Computed values

crystal & symmetry & system & method & remark & result & observed \\
\hline
B₀.₆₉Ca₀.₂₁Si₀.₁O₁.₄₄₅ glass & - & - & r²SCAN+rVV10 & a learned potential made the glass & vibrational entropy S_vib at 300 K 1.70 k_B per atom; E_ZPE 115 meV atom⁻¹ & - \\
NO₂Ti₆ & Pnnm & - & DFT (r2SCAN) & - & E above hull 11 meV atom⁻¹; cohesive energy per atom 6.08 eV/atom; Fermi-level density of states 0.45 per eV per atom; bare Sommerfeld coefficient 9.63 mJ/(mol K²); D_calc 5.07 g/cm³ & - \\
NbO (niobium monoxide) & R3̄m & - & DFT (PBEsol) & - & standard entropy at 298.15 K 42.90 J/(mol K) & NbO (Pm-3m): standard entropy 50 J/(mol K) (298 K) \\
CaN & C2/m & - & DFT (r2SCAN) & - & Cv (T = 50 K) 5.0 J/(mol K); Cv (T = 100 K) 18.4 J/(mol K); Cv (T = 200 K) 35.0 J/(mol K); Cv (T = 298 K) 41.2 J/(mol K); Cv (T = 600 K) 46.8 J/(mol K); Cv (T = 1000 K) 48.6 J/(mol K) & - \\
Pt₂SnSr₂ & C2/c & - & DFT (r2SCAN) & - & E above hull 0.0 meV atom⁻¹; cohesive energy per atom 4.60 eV/atom; Fermi-level density of states 0.52 per eV per atom; bare Sommerfeld coefficient 6.10 mJ/(mol K²); D_calc 9.06 g/cm³; ΔEf with SOC -0.923 eV/atom & - \\
Al₃Ga₇ & P1̄ & - & DFT (r2SCAN) & - & E above hull 102 meV atom⁻¹; cohesive energy per atom 2.96 eV/atom; Fermi-level density of states 0.31 per eV per atom; bare Sommerfeld coefficient 7.4 mJ/(mol K²); D_calc 5.33 g/cm³ & - \\
AlV₄W & F4̄3m & - & PBEsol+DMFT & - & Sommerfeld constant 41.100 mJ/(mol K²) & - \\
Al₂MnTi₆ & P6̄2m & - & DFT (r2SCAN) & - & E above hull 83 meV atom⁻¹; cohesive energy per atom 4.49 eV/atom; Fermi-level density of states 0.84 per eV per atom; bare Sommerfeld coefficient 17.82 mJ/(mol K²); D_calc 4.44 g/cm³ & - \\
BaCuS₃Sr & Cmcm & - & r²SCAN+rVV10 & - & E above hull 108 meV atom⁻¹; cohesive energy per atom 4.57 eV/atom; Fermi-level density of states 0.62 per eV per atom; bare Sommerfeld coefficient 8.76 mJ/(mol K²); D_calc 4.24 g/cm³ & - \\
MgAl2SiAs4 & I-42m & - & r²SCAN, harmonic & - & r2SCAN ratio of the top to the bottom of the first phonon gap (1 if gapless) 1.28; E_ZPE (r2SCAN) 43.7 meV atom⁻¹; vibrational entropy S_vib at 298 K (r2SCAN) 218.4 J/(mol K) & - \\
MgPdZn₁₁ & C2/m & - & DFT (r2SCAN) & - & E above hull 52 meV atom⁻¹; cohesive energy per atom 1.81 eV/atom; Fermi-level density of states 0.29 per eV per atom; bare Sommerfeld coefficient 8.8 mJ/(mol K²); D_calc 7.22 g/cm³ & - \\
AgGa₃Sn & P2₁/m & - & DFT (r2SCAN) & - & E above hull 96 meV atom⁻¹; cohesive energy per atom 2.84 eV/atom; Fermi-level density of states 0.40 per eV per atom; bare Sommerfeld coefficient 4.65 mJ/(mol K²); D_calc 7.04 g/cm³; ΔEf with SOC 0.092 eV/atom & - \\
PdTi₃Zn₂ & Pmmm & - & DFT (r2SCAN) & - & E above hull 26 meV atom⁻¹; cohesive energy per atom 3.87 eV/atom; Fermi-level density of states 0.63 per eV per atom; bare Sommerfeld coefficient 8.88 mJ/(mol K²); D_calc 6.85 g/cm³ & - \\
AlMg₃Ni₂ & Fd3̄m & - & DFT (r2SCAN) & - & E above hull 0.0 meV atom⁻¹; cohesive energy per atom 3.32 eV/atom; Fermi-level density of states 0.43 per eV per atom; bare Sommerfeld coefficient 6.12 mJ/(mol K²); D_calc 3.87 g/cm³ & - \\
Ga₄MgPt₂Y & Amm2 & - & DFT (r2SCAN) & - & E above hull 15 meV atom⁻¹; cohesive energy per atom 4.38 eV/atom; Fermi-level density of states 0.32 per eV per atom; bare Sommerfeld coefficient 6.00 mJ/(mol K²); D_calc 9.16 g/cm³; ΔEf with SOC -0.802 eV/atom & - \\
Ni₅Pt₆Ti & Cmmm & - & DFT (r2SCAN) & - & E above hull 9 meV atom⁻¹; cohesive energy per atom 5.54 eV/atom; Fermi-level density of states 0.80 per eV per atom; bare Sommerfeld coefficient 22.6 mJ/(mol K²); D_calc 15.61 g/cm³; ΔEf with SOC -0.361 eV/atom & - \\
Al₅Mo & P6₃22 & - & DFT (PBEsol) & - & lowest zone-centre optic mode frequency (negative when imaginary) 148.6 1/cm; direction-averaged CLTE at 300 K 10.32 ppm/K; α⊥c(300 K) 10.79 ppm/K; c-axis coefficient of thermal expansion (CTE) at 300 K 9.401 ppm/K; macroscopic Grüneisen parameter at 300 K 1.627; Cp (300 K) 134.28 J/(mol K) & - \\
C₈H₁₀FeO₄ & P1̄ & - & r²SCAN+rVV10 & - & Cv (T = 50 K) 39 J/(mol K); Cv (T = 100 K) 85 J/(mol K); Cv (T = 200 K) 150 J/(mol K); Cv (T = 298 K) 207 J/(mol K); Cv (T = 600 K) 350 J/(mol K); Cv (T = 1000 K) 446 J/(mol K) & - \\
L12 NiPt₃ & - & shear strain of +2.25% between the [110] and [001] directions & PBEsol+DMFT & - & Sommerfeld constant 25.804 mJ/(mol K²) & - \\
O₅Pd₂TiTl & Pmmm & - & PET-MAD, harmonic, at constant volume, on a structure that the potential relaxed and DFT didn't & - & harmonic heat capacity at 298 K by a learned potential 178.2 J/(mol K) & - \\
Ge₂₅Se₄₈Te₂₇ glass & - & - & r²SCAN+rVV10 & a learned potential made the glass & vibrational entropy S_vib at 300 K 5.17 k_B per atom; E_ZPE 25.5 meV atom⁻¹ & - \\
N₄Sc₂TiZr & P2/m & - & DFT (r2SCAN) & - & E above hull 35 meV atom⁻¹; cohesive energy per atom 6.76 eV/atom; Fermi-level density of states 0.28 per eV per atom; bare Sommerfeld coefficient 5.36 mJ/(mol K²); D_calc 5.36 g/cm³ & - \\
CuGe2SiAs4 & Fmm2 & - & DFT (r2SCAN) & - & E above hull 73 meV atom⁻¹; cohesive energy per atom 3.48 eV/atom; Fermi-level density of states 0.24 per eV per atom; bare Sommerfeld coefficient 4.48 mJ/(mol K²); D_calc 5.05 g/cm³ & - \\
Rh₃V₁₃ & Amm2 & - & DFT (r2SCAN) & - & E above hull 26 meV atom⁻¹; cohesive energy per atom 5.08 eV/atom; Fermi-level density of states 0.67 per eV per atom; bare Sommerfeld coefficient 25.1 mJ/(mol K²); D_calc 7.63 g/cm³ & - \\